monoclinic Bi2In4S9 (001)/tetragonal SnO (001) by r2SCAN+rVV10 -> work of separation 0.39 J/m², shortest distance across 3.09 Å, interface dipole 0.89 eV
tetragonal TiGa3 (001)/hexagonal TiSe (10-10) by r2SCAN+rVV10 -> work of separation 1.62 J/m², shortest distance across 2.43 Å, contact potential 0.340 eV
tetragonal WSi2 (110)/trigonal CaMg2N2 (0001) by r2SCAN+rVV10 (remark: this method failed a lab check: work of separation) -> work of separation 1.46 J/m²
hexagonal Si3N4 (10-10)/orthorhombic Ag2BaSnSe4 (100) by r2SCAN+rVV10 -> work of separation 1.25 J/m², shortest distance across 1.84 Å, interface dipole 1.69 eV
tetragonal BaNb7O9 (001)/hexagonal BeO (10-10) by r2SCAN+rVV10 (remark: this method failed a lab check: work of separation) -> work of separation 1.55 J/m²
tetragonal Hf3Si2 (100)/tetragonal Ba4As2O (001) by r2SCAN+rVV10 (remark: this method failed a lab check: work of separation) -> work of separation 1.81 J/m²
rhombohedral BaSnF6 (10-10)/zinc-blende BN (100) by r2SCAN+rVV10 -> work of separation 1.67 J/m², shortest distance across 1.37 Å, interface dipole -0.14 eV
cubic CdSe (110)/tetragonal ZnSnAs2 (110) by r2SCAN+rVV10 -> work of separation 1.21 J/m², shortest distance across 2.46 Å, interface dipole 0.10 eV
B1 NaH (100)/InSe (0001) (P63/mmc) by r2SCAN+rVV10 -> work of separation 0.220 J/m², shortest distance across 3.11 Å, interface dipole -0.194 eV
tetragonal MgAs4 (100)/orthorhombic Bi2SiO5 (110) by r2SCAN+rVV10 -> work of separation 0.939 J/m², shortest distance across 1.99 Å, interface dipole 0.963 eV
cubic TiN (100)/wurtz-stannite AgCd2GaS4 (100) by r2SCAN+rVV10 (remark: this method failed a lab check: work of separation) -> work of separation 0.879 J/m²
trigonal Sc2C (01-11)/tetragonal Cu2HgGeS4 (110) by r2SCAN+rVV10 (remark: this method failed a lab check: work of separation) -> work of separation 2.56 J/m²
Cu (001)–C40-structured TaSi2 (10−11) interface by r2SCAN+rVV10 -> work of separation 3.43 J/m², work of adhesion (at most twice the metal's surface energy) 3.43 J/m², contact angle 46 degrees, spacing 1.34 Å
B1 ThSe (100)/tetragonal ThOTe (001) by r2SCAN+rVV10 (remark: this method failed a lab check: work of separation) -> work of separation 1.09 J/m²
tetragonal Ba4As2O (001)/rhombohedral Al2O3 (11-23) by r2SCAN+rVV10 -> work of separation 1.72 J/m², shortest distance across 2.39 Å, interface dipole -0.430 eV
hexagonal Ta5N6 (0001)/hexagonal Zr (0001) by r2SCAN+rVV10 -> work of separation 2.70 J/m², shortest distance across 2.25 Å, contact potential -0.40 eV
Fm-3m NaCl(110) on Cmcm InI(111) by r2SCAN+rVV10 -> work of separation 0.404 J/m², shortest distance across 2.88 Å, interface dipole -0.529 eV
MgCu2-type YNi2 (111)/body-centered cubic W (111), fit 2 by r2SCAN+rVV10 -> work of separation 4.04 J/m², shortest distance across 2.42 Å, contact potential -0.958 eV
orthorhombic TiGe2 (010)/cubic CaSe (100), fit 2 by r2SCAN+rVV10 (remark: this method failed a lab check: work of separation) -> work of separation 0.584 J/m²
trigonal Sb2Te (0001)/trigonal Ge2Sb2Te5 (0001) by r2SCAN+rVV10 (remark: this method failed a lab check: work of separation) -> work of separation 0.39 J/m²
delafossite PtCoO2 (11-20)/cubic TaC (100) by r2SCAN+rVV10 -> work of separation 2.26 J/m², shortest distance across 2.15 Å, contact potential 1.26 eV
tetragonal Hf2Si (101)/hexagonal FeSn (20-21) by r2SCAN+rVV10 -> work of separation 3.08 J/m², shortest distance across 2.36 Å, contact potential -0.838 eV
tetragonal Hf5Te4 (110)/face-centered cubic Th (100) by r2SCAN+rVV10 -> work of separation 1.65 J/m², shortest distance across 3.11 Å, contact potential -0.04 eV
face-centered cubic Al (111)/cubic RbBr (100) by r2SCAN+rVV10 (remark: this method failed a lab check: work of separation) -> work of separation 0.266 J/m²
orthorhombic RuB2 (110)/orthorhombic LaInO3 (100) by r2SCAN+rVV10 (remark: this method failed a lab check: work of separation) -> work of separation 2.56 J/m²
body-centered cubic Nb (110)/tetragonal BaSrTi2O6 (100) [perovskite (110)] by r2SCAN+rVV10 (remark: this method failed a lab check: work of separation) -> work of separation 2.14 J/m²
Cu3Au-type NbIr3 (110)/bixbyite Gd2O3 (110) by r2SCAN+rVV10 (remark: this method failed a lab check: work of separation) -> work of separation 2.63 J/m²
Fm-3m Rb2S(110) on Fd-3m Ge(110) by r2SCAN+rVV10 -> work of separation 0.761 J/m², shortest distance across 2.30 Å, interface dipole -3.04 eV
TiO2 (101) (I41/amd)/cubic BaZrO3 (110) by r2SCAN+rVV10 -> work of separation 1.47 J/m², shortest distance across 1.84 Å, interface dipole 1.39 eV
tetragonal Ti4O5 (001)/cubic CsPbF3 (100) by r2SCAN+rVV10 (remark: this method failed a lab check: work of separation) -> work of separation 1.21 J/m²
full-Heusler Co2MnGe (110)/cubic Na2Se (110), fit 2 by r2SCAN+rVV10 (remark: this method failed a lab check: work of separation) -> work of separation 0.918 J/m²
TiO2 (100) (P42/mnm)/orthorhombic GeSe (100) by r2SCAN+rVV10 -> work of separation 0.305 J/m², shortest distance across 2.80 Å, interface dipole 0.785 eV